* LiRhS$_2$ (space group #164): r²SCAN cell volume per atom 15.7 Å³/atom